Calculations on Mg4SnTe5 [Imm2] with hybrid DFT (HSE06) yield a cell volume V of 716.5 Å³ and a number of atoms in the cell of 20.
With DFT (PBEsol), we obtain for W₂ZrPd₄Ge₂Si₂ [Immm] a cell volume V of 334.9 Å³ and a number of atoms in the cell of 22.
With DFT (PBEsol), we obtain for BSb [F4̄3m] a cell volume V (8 atoms) of 143.4 Å³ and a volume per atom of 17.92 Å³.
With DFT (r2SCAN), we obtain for O3-NaTiO₂ a cell volume V (hexagonal axes, Z = 3) of 125.4 Å³.
Calculations on NaBaUO4 [I4mm] with r²SCAN+U yield a cell volume V of 247.8 Å³, a number of formula units Z of 2 and a volume per atom of 17.70 Å³.
Calculations on K₆HF₅ [C2/m] with DFT (r2SCAN) yield a cell volume V of 461.8 Å³ and a number of formula units Z of 2.
With MACE-MPA-0 (machine-learned potential), we obtain for cadmium tin bromide (CdSnBr₆) [R3̄] a cell volume V (hexagonal axes, Z = 3) of 774.4 Å³.
With MACE-MPA-0 (machine-learned potential), we obtain for PdNiGeSi [Pm] a cell volume V of 113.4 Å³ and a number of atoms in the cell of 8.
With PET-OMat-S (machine-learned potential), we obtain for TiSiO4 [Cmmm] a cell volume V (Z = 2) of 112.3 Å³ and a volume per atom of 9.359 Å³.
Calculations on La₃YPSbBi₂ [Pm] with hybrid DFT (HSE06) yield a cell volume V (Z = 1) of 259.1 Å³.
With optB88-vdW, we obtain for Cs2HfF6 [P-3m1] a cell volume V (9 atoms) of 174.5 Å³.
Calculations on the Ru-Fe-Ni-Al compound Ru₂FeNiAl₄ [P4mm] with PET-OMat-S (machine-learned potential) yield a cell volume V (8 atoms) of 102.4 Å³.